Calculated properties

InBiTeS2 (space group No. 11), antisite Bi on the In sublattice by HSE06 hybrid DFT (remark: further charges may be stable) -> (0/2+) charge transition level above the VBM 0.71 eV, (0/2+) charge transition level below the CBM 0.90 eV
Rb2CdSe2O6 (space group No. 166), In substituting for Cd by r²SCAN with HSE06 band edges -> (-/+) charge transition level above the VBM 3.98 eV, (-/+) charge transition level below the CBM 1.46 eV